Ge4La2Ni3Pt (space group #115); r²SCAN; shear elastic modulus 54.9 GPa; Young's modulus E 144 GPa; Poisson's ratio (μ) 0.31; density ρ 8.87 g/cm^3; bulk modulus (K) 125 GPa; universal elastic anisotropy index 0.90
CaGe2Ru (space group #11); r²SCAN; shear elastic modulus 34.4 GPa; Young's modulus E 92.2 GPa; Poisson's ratio (μ) 0.34; density ρ 6.01 g/cm^3; bulk modulus (K) 94.7 GPa; universal elastic anisotropy index 0.88
Pd3Sc4Zn2 (space group #12); r²SCAN; shear elastic modulus 32.3 GPa; Young's modulus E 86.9 GPa; Poisson's ratio (μ) 0.34; density ρ 6.51 g/cm^3; bulk modulus (K) 89.2 GPa; universal elastic anisotropy index 0.55
Hf2NbAl (space group Cmcm); r²SCAN; shear elastic modulus 52 GPa; Young's modulus E 137 GPa
ordered K0.5Na0.5SbO3 (space group #148); r²SCAN; shear elastic modulus 39 GPa; Young's modulus E 100 GPa
LaPtGeO (space group P4/nmm); r²SCAN; shear elastic modulus 32.3 GPa; Young's modulus E 86.5 GPa; Poisson's ratio (μ) 0.34; density ρ 9.28 g/cm^3; bulk modulus (K) 86.9 GPa; universal elastic anisotropy index 0.80
Au4Nb5Pd (space group #123); r²SCAN; shear elastic modulus 72.0 GPa; Young's modulus E 192 GPa; Poisson's ratio (μ) 0.34; density ρ 13.2 g/cm^3; bulk modulus (K) 193 GPa; universal elastic anisotropy index 1.3
HfTi2CuN (space group P4/mmm); r²SCAN; shear elastic modulus 92.4 GPa; Young's modulus E 235 GPa; Poisson's ratio (μ) 0.27; density ρ 8.10 g/cm^3; bulk modulus (K) 173 GPa
F6MnNb (space group #2); r2SCAN+U; shear elastic modulus 15.5 GPa; Young's modulus E 33.1 GPa; Poisson's ratio (μ) 0.07; density ρ 3.66 g/cm^3; bulk modulus (K) 8.5 GPa; universal elastic anisotropy index 6.1
AgAlAu (space group #63); r²SCAN; shear elastic modulus 28.4 GPa; Young's modulus E 77.9 GPa; Poisson's ratio (μ) 0.37; density ρ 11 g/cm^3; bulk modulus (K) 98.5 GPa; universal elastic anisotropy index 3.1
FeTa2 (space group #139); r²SCAN; shear elastic modulus 84.7 GPa; Young's modulus E 224 GPa; Poisson's ratio (μ) 0.32; density ρ 14.7 g/cm^3; bulk modulus (K) 207 GPa; universal elastic anisotropy index 0.14
Ca2BiNiO6 (space group P21/m); r2SCAN+U; shear elastic modulus 50.7 GPa; Young's modulus E 135 GPa; Poisson's ratio (μ) 0.33; density ρ 6.03 g/cm^3; bulk modulus (K) 130 GPa; universal elastic anisotropy index 1.1
FeCrO3 (space group R-3); r2SCAN+U; shear elastic modulus 91 GPa; Young's modulus E 230 GPa
Zr12Al3N4 (space group Pmm2); r²SCAN; shear elastic modulus 76 GPa; Young's modulus E 191 GPa
BiSbTe3 (space group P2/m); r2SCAN+rVV10; shear elastic modulus 18.8 GPa; Young's modulus E 46.6 GPa; Poisson's ratio (μ) 0.24; density ρ 6.97 g/cm^3; bulk modulus (K) 27.3 GPa; universal elastic anisotropy index 1.7
ordered Y3AsTe0.5Se1.5 (space group #12); r2SCAN+rVV10; shear elastic modulus 47.7 GPa; Young's modulus E 119 GPa; Poisson's ratio (μ) 0.25; density ρ 5.84 g/cm^3; bulk modulus (K) 79.3 GPa; universal elastic anisotropy index 1.2